La5Mo4O16 in No. 1; r2SCAN+U; magnetic moment: 0.1 μB/atom
α-B3BiO6; r2SCANh; magnetic moment: 0.0 μB/atom
Ag32OSe31Zr8 in No. 8; HSEsol; magnetic moment: 0.0 μB/atom
Ru3Co2Cu in Amm2, (010) surface, 6.6 Å film; DFT-PBEsol; magnetic moment: 0.5 μB/atom
Cu3TeSe2 in Imm2; DFT-r2SCAN; magnetic moment: 0.0 μB/atom
Co3Cr4O24P6 in No. 2; r2SCAN+rVV10; magnetic moment: 0.0 μB/atom
orthorhombic C3Cr7; BEEF-vdW; magnetic moment: 0.0 μB/atom
CoFe2Rh8 in No. 12; DFT-r2SCAN; magnetic moment: 0.0 μB/atom
Li2Se4SnZn in No. 82; r2SCAN+rVV10; magnetic moment: 0.0 μB/atom
As2GaNi7 in No. 139; DFT-r2SCAN; magnetic moment: 0.0 μB/atom
Sr2PtAs2 in Immm; DFT-r2SCAN; magnetic moment: 0.0 μB/atom
PtRb6Sn in No. 38; DFT-r2SCAN; magnetic moment: 0.1 μB/atom
As6Cd2Ce3 in No. 2; DFT-r2SCAN; magnetic moment: 0.3 μB/atom
Ti3VRh2 in P4/mmm; DFT-r2SCAN; magnetic moment: 0.0 μB/atom
Bi4CdS7 in No. 164; r2SCAN+rVV10; magnetic moment: 0.0 μB/atom
Y5Si3 in P63/mcm; DFT-r2SCAN; magnetic moment: 0.0 μB/atom
Mg4Y5 in No. 193; DFT-r2SCAN; magnetic moment: 0.0 μB/atom
AgOF in P-1; DFT-r2SCAN; magnetic moment: 0.0 μB/atom
MnNi in P4/mmm; RPBE (remark: in its own antiferromagnetic order); magnetic moment: 0.0 μB/atom
Co2Si3Ti3 in No. 63; DFT-r2SCAN; magnetic moment: 0.0 μB/atom
AuCMnSc2 in No. 123; DFT (LDA) (remark: not the ground state; doubtful); magnetic moment: 0.0 μB/atom
CsH5O12P3Re in No. 2; DFT-r2SCAN; magnetic moment: 0.0 μB/atom
zinc-blende GeSi in F-43m; DFT-r2SCAN; magnetic moment: 0.0 μB/atom
LaCrSe3 in Pnma; DFT-r2SCAN; magnetic moment: 0.0 μB/atom